r2SCAN+rVV10 predicts that the (011̄3) surface of magnesium dibromide (space group P3̄m1) (outermost layer Br, subsurface Mg) has a mean of the two principal surface stresses (tension positive) of 0.2 N/m.

r2SCAN gives the (101) surface of LiSi₂B (space group P4₂/nmc) (outermost layer Li, subsurface 2 Si) a mean of the two principal surface stresses (tension positive) of -0.3 N/m.

r2SCAN gives the (103) surface of V₂Pd₃ (space group I4/mmm) (outermost layer half a plane of Pd, subsurface V, Pd and Pd) a mean of the two principal surface stresses (tension positive) of 1.2 N/m.

r2SCAN predicts that the (001) surface of Ba4MnGa2S6F4 (space group Cmce) (ending in half a plane of F over Ga) has a mean of the two principal surface stresses (tension positive) of 0.1 N/m.

r2SCAN gives the (310) surface of Sc6Te2Se (space group C2/m) (ending in Te over Sc) a mean of the two principal surface stresses (tension positive) of 1.0 N/m.

r2SCAN gives the (211) surface of Sc₂Co (space group I4/mcm) (outermost layer Co, subsurface Sc) a mean of the two principal surface stresses (tension positive) of 0.5 N/m.

r2SCAN gives the (110) surface of tungsten digermanide (space group I4/mmm) (outermost layer WGe₂, subsurface WGe₂) a mean of the two principal surface stresses (tension positive) of 1.1 N/m.

r2SCAN gives the (100) surface of PuMoB4 (space group Pbam) (ending in B over PuMoB2) a mean of the two principal surface stresses (tension positive) of 2.5 N/m.

r2SCAN gives the (001) surface of B-tantalum(V) oxide (space group C2/c) (outermost layer O, subsurface O) a mean of the two principal surface stresses (tension positive) of 2.2 N/m.

r2SCAN+rVV10 gives the (110) surface of anti-Th3P4-type Tb₄Bi₃ (outermost layer half a plane of Tb, subsurface Bi) a mean of the two principal surface stresses (tension positive) of 0.4 N/m.

r2SCAN predicts that the (110) surface of β′-NbRu (outermost layer NbRu, subsurface NbRu) has a mean of the two principal surface stresses (tension positive) of 2.9 N/m.

r2SCAN gives the (101) surface of YMn₂Ge₂ (space group I4/mmm) (outermost layer Ge, subsurface Mn) a mean of the two principal surface stresses (tension positive) of 1.1 N/m.

r2SCAN predicts that the (001) surface of Zr₂NbPd (space group P4/mmm) (outermost layer half a plane of Pd, subsurface Zr) has a mean of the two principal surface stresses (tension positive) of 0.9 N/m.

r2SCAN gives the (112̄1) surface of SmZnTl (space group P6₃/mmc) (outermost layer half a plane of Sm, subsurface ZnTl) a mean of the two principal surface stresses (tension positive) of 1.3 N/m.

r2SCAN gives the (101) surface of YbFe₂Ge₂ (space group I4/mmm) (outermost layer half a plane of Yb, subsurface Fe) a mean of the two principal surface stresses (tension positive) of 0.0 N/m.